Within r2SCAN, the (114) surface of MgMnPd6 (I4mm) (ending in MgMnPd6 over MgMnPd6) is found to have a surface energy averaged over both terminations of 1.43 J m⁻² and an azimuthally averaged mean surface stress (tensile > 0) of 1.6 N/m.